Calculations on As1 O4 V1 (P21/c) with r²SCAN + SOC yield an orbital moments (spins along b, V) of -0.040 μB. With r²SCAN, we obtain for Au1 Ir4 Y5 (P4/mmm) a mean Bader charge (Y) of 1.70 e, a mean Bader charge (Ir) of -1.77 e and a mean Bader charge (Au) of -1.40 e. With r²SCAN+rVV10, we obtain for Pd1 S2 Se1 Si1 (C2/m) (at 300 K) a frequency below which heat is carried in 100 nm grains (50%) of 73 cm-1 and a frequency below which heat is carried in 100 nm grains (90%) of 182 cm-1. With r²SCAN+rVV10, we obtain for Bi1 I1 Te1 (P63mc) a mean electron effective mass of 0.39 electron masses. Calculations on hexagonal TaB2(10-11) deposited on TiSi2(010) (Fddd) with r²SCAN+rVV10 yield a work of separation of 2.71 J/m², a shortest distance across of 2.06 Å and a contact potential of 0.15 eV. With r²SCAN, we obtain for CaIr2ZnSi (P4/nmm) a permittivity at 633 nm (ε1) of -0.24 and a permittivity at 633 nm (ε2) of 23. Calculations on Ni1 Pt1 Si1 (P3m1) (+2.4% uniaxial strain along [1-100]) with r²SCAN+SOC yield a density of states within about 0.2 eV of the Fermi level of 0.385 states/eV per atom, an energy relative to the unstrained cell of 4.436 meV/atom and a uniaxial stress, positive in tension of 4.384 GPa. Calculations on Pt1 Ta2 W1 (Ama2) with PBEsol yield a volume of 16.5 Å³ per atom. With r²SCAN, we obtain for Ni9 Sc1 Zn2 (P4/mmm) a net magnetic moment of 0.29 μB per atom. Calculations on holes in CH4N3Rb (Pnma) with r²SCAN + SOC yield a Seebeck coefficient at 600 K (doping 1e+18 per cm³) of 714 μV/K, a Seebeck coefficient at 600 K (doping 1e+19 per cm³) of 516 μV/K, a Seebeck coefficient at 600 K (doping 1e+20 per cm³) of 319 μV/K and a Seebeck coefficient at 600 K (doping 1e+21 per cm³) of 137 μV/K. Calculations on Al3 As6 Ga2 In1 (P3m1) (on the lattice of InGa2Al3P6) with r²SCAN (remark: doubtful) yield a static dielectric constant of 10.7. Calculations on Ti2ZnN MAX phase with r²SCAN yield an elastic constant (C11) of 316 GPa, an elastic constant (C12) of 75.9 GPa, an elastic constant (C13) of 81.0 GPa, an elastic constant (C33) of 273 GPa and an elastic constant (C44) of 88.5 GPa. With r²SCAN+rVV10 shifted to the HSE06 gap, we obtain for K1 S4 Ta1 (C2/c) a refractive index at 589 nm (nearly perpendicular to the bc plane) of 2.78, a refractive index at 589 nm (along b) of 2.81 and a refractive index at 589 nm (at 3° from c) of 3.55. With PET-OMat-S (machine-learned potential), we obtain for Ag4 Au1 (I4/m) a bulk modulus of 96 GPa. Calculations on BaSn3Ge (Cm) with r²SCAN yield an interband ε2 (3 eV) of 16 and an interband ε2 (5 eV) of 5.0. Calculations on the a-Ta0.6Si0.4O2.3/4H-SiC heterojunction with dielectric-dependent PBE0 (remark: a learned potential made the glass) yield a theoretical insulator gap of 6.38 eV. Calculations on As2Te5 (C2/m) with r²SCAN+rVV10 yield a formation energy of 0.04 eV per atom. With r²SCAN+rVV10, we obtain for Lu1 O9 Sb3 (Cc) a formation energy of -1.82 eV per atom. Calculations on Cl5 Ga1 Hf1 (C2/c) with r²SCAN+rVV10 yield a mean electron effective mass of 1.40 electron masses. With r²SCAN, we obtain for La5Pt4AuAl15 (I4mm) a resistivity times mean free path along worst axis of 29.6 ×10⁻¹⁶ Ω m². With r²SCAN, we obtain for La1 Ni1 Rh1 (Imma) a quadrupole coupling size (Ni) of 12.4 MHz, a highest NQR line (Ni) of 6.89 MHz, a field gradient Vzz (Rh) of -11.6 ×10²¹ V/m² and a field gradient's asymmetry (Rh) of 0.37. With r²SCAN+rVV10, we obtain for a random alloy of W(Te1−xSex)2 (x = 0.1165) (P63/mmc) a formation energy of -0.14 eV per atom. Calculations on Ba3 Na1 O20 Si6 Sm3 (Ama2) with r²SCAN yield a formation energy of -3.32 eV per atom. With r²SCAN+U+rVV10, we obtain for CsDyMnCl6 (P312) a quadrupole coupling size (Mn) of 2.94 MHz, a highest NQR line (Mn) of 0.883 MHz, a field gradient Vzz (Cl) of -4.37 ×10²¹ V/m², a field gradient's asymmetry (Cl) of 0.64, a quadrupole coupling size (Cl) of 8.63 MHz and a highest NQR line (Cl) of 4.60 MHz.